DFT results

At the r2SCAN with the coupling to phonons level, Al3Li (P63/mmc) shows a Sommerfeld coefficient γ in r2SCAN of 4.58 mJ/(mol K²).